When MnCl2·2H2O (C2/m) is calculated with r2SCAN+U+rVV10, the electric field gradient Vzz at Cl is -3.68 ×10²¹ V/m², the quadrupole asymmetry parameter for chlorine is 0.89, the unsigned quadrupole coupling constant (QCC) of Cl is 7.28 MHz and the Cl NQR frequency ν_NQR (highest line) is 4.09 MHz.
When Y8PSe3S4 (R-3m) is calculated with r2SCAN meta-GGA, the imaginary part of the interband dielectric function at 0.5 eV is 68, the imaginary part of the interband dielectric function at 0.75 eV is 41, the imaginary part of the interband dielectric function at 1 eV is 21, the imaginary part of the interband dielectric function at 1.25 eV is 9.4, the imaginary part of the interband dielectric function at 1.5 eV is 6.0 and the imaginary part of the interband dielectric function at 2 eV is 3.5.